Computed values

## CoPdSn4 (P4/mmm)
PBEsol results
remark: without LO-TO splitting
highest optical phonon frequency at Γ: 187 cm-1

## AgNO₃ (No. 167), applied [0001]–[112̄0] shear of +3%
PBEsol results
remark: without LO-TO splitting
highest optical phonon frequency at Γ: 1297 cm-1

## AsIn₇N₂P₄ (No. 160)
r2SCAN results
remark: without LO-TO splitting
highest optical phonon frequency at Γ: 516 cm-1

## O₂SrZn (No. 62)
r2SCAN results
remark: without LO-TO splitting
highest optical phonon frequency at Γ: 652 cm-1